{"formula": "MgHgZn2O4", "sg": "No. 156", "xc": "HSE03", "cell volume [Å³]": 105.1, "number of formula units Z": 1, "volume per atom [Å³]": 13.13}
{"formula": "Ag3AsO4", "sg": "P-43n", "xc": "PBEsol", "cell volume (Z = 2) [Å³]": 227.8}
{"formula": "BaSrIrGa", "sg": "No. 160", "xc": "HSEsol", "cell volume (hexagonal axes, Z = 3) [Å³]": 408.3}
{"formula": "CaCuInP2", "sg": "P3m1", "xc": "HSE06", "cell volume [Å³]": 104.5, "number of atoms in the cell": 5}